First-principles data

| Crystal | Method | Remark | Effective gate work function φm,eff [eV] |
|---|---|---|---|
| amorphous Al2O3 with a crystalline Ta3ZrN4 overlayer, with 2 O/nm² at the interface | r2SCAN meta-GGA | a learned potential made the glass; this method failed its lab check | 5.397 |